DFT results

According to HISS, Cr2Rh (Fd-3m) has a volume of 11.8 Å³/atom.

At the r²SCAN level, cubic HfZr3N4 (hafnium zirconium nitride) (No. 221) shows a volume of 11.9 Å³/atom.